First-principles data

Calculations on La3MnSb2O3 (P4/nmm) with DFT-r2SCAN yield a volume of the unit cell (18 atoms) of 404.5 Å³.
With MS2, we obtain for PbB4O7 (Pmn21) a conventional cell volume of 204.0 Å³ and a number of formula units Z of 2.
With PET-OMAD-S (machine-learned potential), we obtain for Sn2GeSi7 (R3m, rhombohedral) a conventional cell volume (hexagonal axes) of 686.2 Å³, a number of formula units Z of 3 and a volume per atom of 22.87 Å³.
With r2SCANh, we obtain for MgBe8Cd7Si16As32 (I-4, tetragonal) a volume of the unit cell of 2717 Å³ and a number of formula units Z of 2.
Calculations on intermetallic Zr2Pd3Au3 (R32, rhombohedral) with DFT-r2SCAN yield a cell volume V (hexagonal axes) of 419.0 Å³ and a number of formula units Z of 3.
Calculations on Zr5TaC2N4 (P-6m2, hexagonal) with DFT-PBEsol yield a cell volume (Z = 1) of 142.0 Å³.
With DFT-PBE, we obtain for Mo2C (P-3m1) a cell volume V (Z = 1) of 37.77 Å³.
With HSE06+D3, we obtain for Ge2As2Te5 (P-3m1, trigonal) a unit cell volume of 229.0 Å³ and a number of atoms in the cell of 9.
With r2SCAN+rVV10, we obtain for RbCdCl3 (rubidium cadmium chloride) (Pnma, orthorhombic) a unit-cell volume (20 atoms) of 531.4 Å³.
Calculations on h-ScN with DFT-PBE yield a unit cell volume of 54.34 Å³ and a number of formula units Z of 2.
With DFT-PBE, we obtain for InGa2As3 (indium gallium arsenide) (P63mc, hexagonal) a unit cell volume of 308.5 Å³, a number of atoms in the cell of 12 and a volume per atom of 25.71 Å³.
Calculations on GeC (P63/mmc) with rev-vdW-DF2 yield a cell volume V of 64.74 Å³ and a number of atoms in the cell of 4.
With DFT (LDA), we obtain for BAlP2 (R3m) a unit cell volume (hexagonal axes) of 186.5 Å³, a number of atoms in the cell of 12 and a volume per atom of 15.54 Å³.
With DFT-r2SCAN, we obtain for lonsdaleite Ge a cell volume V of 91.49 Å³ and a number of atoms in the cell of 4.
Calculations on La4Zn4SiGe3 (C2, monoclinic) with PET-MAD-S 1.6 (machine-learned potential) yield a unit cell volume (24 atoms) of 552.3 Å³.
With DFT-PBE, we obtain for SnGe2S6 (Fdd2, orthorhombic) a conventional cell volume of 2241 Å³ and a number of atoms in the cell of 72.